Calculated properties

When Ca2Au3Bi [P6/mmm] is calculated with DFT-r2SCAN, the daylight through a 10 nm film is 44 %, the width of hyperbolic range is 0.00 eV and the mean interband ε2 from 800 to 2500 nm is 20.
When AlB2-type scandium diboride is calculated with DFT-r2SCAN, the daylight through a 10 nm film is 37 %, the width of hyperbolic range is 0.00 eV and the mean interband ε2 from 800 to 2500 nm is 0.70.
When Sr3Co2O7 [#139] is calculated with r2SCAN+U, the daylight through a 10 nm film is 50 %, the width of hyperbolic range is 0.21 eV and the mean interband ε2 from 800 to 2500 nm is 7.6.
When NiCu [#141] is calculated with DFT-r2SCAN, the daylight through a 10 nm film is 25 %, the width of hyperbolic range is 0.00 eV and the mean interband ε2 from 800 to 2500 nm is 35.